Simulation summary

With r2SCAN meta-GGA, we obtain for BaLa2F8 (barium lanthanum fluoride) [#12] an average atomic basin volume of barium from Bader analysis of 22.6 Å^3, an average atomic basin volume of lanthanum from Bader analysis of 17.3 Å^3 and an average atomic basin volume of fluorine from Bader analysis of 13.4 Å^3.

With r2SCAN meta-GGA, we obtain for the Y-Pd-Ga compound YPd6Ga4 [#187] an average atomic basin volume of yttrium from Bader analysis of 15.8 Å^3, an average atomic basin volume of palladium from Bader analysis of 18.3 Å^3 and an average atomic basin volume of gallium from Bader analysis of 13.2 Å^3.

With r2SCAN meta-GGA, we obtain for La3Y2NpN6 [C2/m] an average atomic basin volume of lanthanum from Bader analysis of 19.6 Å^3, an average atomic basin volume of yttrium from Bader analysis of 13.7 Å^3, an average atomic basin volume of neptunium from Bader analysis of 17.4 Å^3 and an average atomic basin volume of nitrogen from Bader analysis of 15.7 Å^3.

Calculations on the Sr-Ni-In-Sn compound Sr2Ni4InSn3 [#115] with r2SCAN meta-GGA yield an average atomic basin volume of strontium from Bader analysis of 18.7 Å^3, an average atomic basin volume of nickel from Bader analysis of 18.1 Å^3, an average atomic basin volume of indium from Bader analysis of 22.5 Å^3 and an average atomic basin volume of tin from Bader analysis of 25.2 Å^3.

Calculations on CeCo4B4 (cerium cobalt boride) [#137] with r2SCAN meta-GGA yield an average atomic basin volume of cerium from Bader analysis of 15.9 Å^3, an average atomic basin volume of cobalt from Bader analysis of 10.1 Å^3 and an average atomic basin volume of boron from Bader analysis of 8.2 Å^3.

With r2SCAN meta-GGA, we obtain for the La-Zr-In compound La12ZrIn3 [#123] an average atomic basin volume of lanthanum from Bader analysis of 30.4 Å^3, an average atomic basin volume of zirconium from Bader analysis of 37.5 Å^3 and an average atomic basin volume of indium from Bader analysis of 40.9 Å^3.

Calculations on BaPdBiSb (barium palladium bismuth antimonide) [#63] with r2SCAN+rVV10 yield an average atomic basin volume of barium from Bader analysis of 28.3 Å^3, an average atomic basin volume of palladium from Bader analysis of 23.4 Å^3, an average atomic basin volume of bismuth from Bader analysis of 28.8 Å^3 and an average atomic basin volume of antimony from Bader analysis of 36.3 Å^3.

Calculations on Y2MnB6 (yttrium manganese boride) [#55] with r2SCAN meta-GGA yield an average atomic basin volume of yttrium from Bader analysis of 12.5 Å^3, an average atomic basin volume of manganese from Bader analysis of 10.7 Å^3 and an average atomic basin volume of boron from Bader analysis of 9.8 Å^3.

With r2SCAN+rVV10, we obtain for ordered Ca3BiAs0.5P0.5 [#14] an average atomic basin volume of calcium from Bader analysis of 16.4 Å^3, an average atomic basin volume of bismuth from Bader analysis of 65.0 Å^3, an average atomic basin volume of arsenic from Bader analysis of 45.3 Å^3 and an average atomic basin volume of phosphorus from Bader analysis of 42.5 Å^3.

With r2SCAN meta-GGA, we obtain for Zn4Ga3 [Immm] an average atomic basin volume of zinc from Bader analysis of 14.7 Å^3 and an average atomic basin volume of gallium from Bader analysis of 16.8 Å^3.

Calculations on post-aragonite barium carbonate with r2SCAN meta-GGA yield an average atomic basin volume of barium from Bader analysis of 22.8 Å^3, an average atomic basin volume of carbon from Bader analysis of 3.0 Å^3 and an average atomic basin volume of oxygen from Bader analysis of 13.6 Å^3.

With r2SCAN meta-GGA, we obtain for Mn4Rh4Pt5 [I4/m] an average atomic basin volume of manganese from Bader analysis of 10.1 Å^3, an average atomic basin volume of rhodium from Bader analysis of 15.1 Å^3 and an average atomic basin volume of platinum from Bader analysis of 17.3 Å^3.

With r2SCAN meta-GGA, we obtain for LaPt3Si (lanthanum platinum silicide) [#99] an average atomic basin volume of lanthanum from Bader analysis of 19.5 Å^3, an average atomic basin volume of platinum from Bader analysis of 21.8 Å^3 and an average atomic basin volume of silicon from Bader analysis of 9.0 Å^3.

With r2SCAN meta-GGA, we obtain for Nb6RhGa [Pm-3] an average atomic basin volume of niobium from Bader analysis of 16.3 Å^3, an average atomic basin volume of rhodium from Bader analysis of 21.0 Å^3 and an average atomic basin volume of gallium from Bader analysis of 17.9 Å^3.

Calculations on Co2Ni3Pt3 [Immm] with r2SCAN meta-GGA yield an average atomic basin volume of cobalt from Bader analysis of 10.2 Å^3, an average atomic basin volume of nickel from Bader analysis of 10.1 Å^3 and an average atomic basin volume of platinum from Bader analysis of 16.6 Å^3.

Calculations on the Mg-Pd-Pt-Zn compound MgPdPtZn [#119] with r2SCAN meta-GGA yield an average atomic basin volume of magnesium from Bader analysis of 5.0 Å^3, an average atomic basin volume of palladium from Bader analysis of 18.9 Å^3, an average atomic basin volume of platinum from Bader analysis of 23.0 Å^3 and an average atomic basin volume of zinc from Bader analysis of 11.8 Å^3.